Calculated properties

We ran DFT-LDA on Te4 Ti3 (#176) (remark: without LO-TO splitting) and found that its maximum zone-center phonon frequency (no LO-TO splitting) is 290 cm^-1.
When Cr1 Se3 Tl3 (#11) is calculated with r²SCAN+rVV10, the Tl 6s orbital occupancy per atom is 1.8, the Tl 6s-band center vs. VBM (occupied states) is -5.32 eV, the Tl 6p orbital occupancy per atom is 1.1, the Cr 3d orbital occupancy per atom is 4.7, the Cr 3d-band center vs. VBM (occupied states) is -2.45 eV and the Se 4p orbital occupancy per atom is 4.6.
When ZrNbMo2Ge2 (Pmn21) is calculated with DFT-LDA (remark: doubtful: it includes the strain energy of another functional's geometry), the E_f is -0.48 eV/atom.
When Sm2O2S (01-11) [P-3m1] grown on SnO2 (100) [P42/mnm] is calculated with r²SCAN+rVV10 with HSE06 band edges (remark: 4f levels left out), the VBO (Sm2O2S relative to SnO2) is 1.97 eV and the CBO (Sm2O2S relative to SnO2) is 3.05 eV.
We ran r²SCAN+rVV10 on Ag1 Ba1 Bi1 Sr1 (#216) and found that its one-dimensional r.m.s. amplitude of vibration of barium atoms at 298 K is 0.122 angstrom, its one-dimensional r.m.s. amplitude of vibration of strontium atoms at 298 K is 0.128 angstrom, its one-dimensional r.m.s. amplitude of vibration of silver atoms at 298 K is 0.180 angstrom and its one-dimensional r.m.s. amplitude of vibration of bismuth atoms at 298 K is 0.118 angstrom.
When Ba1 Pt1 Sr1 (#12) is calculated with r²SCAN+rVV10, the average Ba Bader charge is 0.96 e, the average Sr Bader charge is 0.89 e and the average Pt Bader charge is -1.85 e.
We ran r2SCAN meta-GGA on a dilute Mn solute in Ni3In (P63/mmc) (remark: it replaces Ni; with a chemical potential of 0.0 eV for the replaced atom) and found that its heat of solution with respect to the pure elemental solute is -0.33 eV.
When In3 N2 P1 (#157) is calculated with DFT (PBEsol), the E_f is 0.05 eV/atom.
We ran HSE06 hybrid DFT on Al2 Mg6 Sr1 (#123) ((001)-plane biaxial strain: +0.75%) and found that its density of states within about 0.2 eV of the Fermi energy is 0.304 states/eV per atom.
When amorphous W73Ni27 is calculated with r2SCAN meta-GGA (remark: a learned potential made the glass; some cells are partly ordered; this method failed its lab check), the total thermal conductivity λ at T = 100 K is 2.28 W/(m K), the total thermal conductivity λ at T = 150 K is 3.23 W/(m K), the total thermal conductivity λ at T = 200 K is 4.15 W/(m K), the total thermal conductivity λ at T = 250 K is 5.06 W/(m K), the total thermal conductivity λ at T = 400 K is 7.78 W/(m K) and the total thermal conductivity λ at T = 500 K is 9.61 W/(m K).
When Nb1 Te6 Ti2 (#162) is calculated with r²SCAN+D4, the B_0 is 29 GPa.
When interstitial H in Ag2GeO3 (P212121) is calculated with HSE06 hybrid DFT, the (+1/0) CTL above the VBM is 1.23 eV and the (+1/0) CTL below the CBM is 0.09 eV.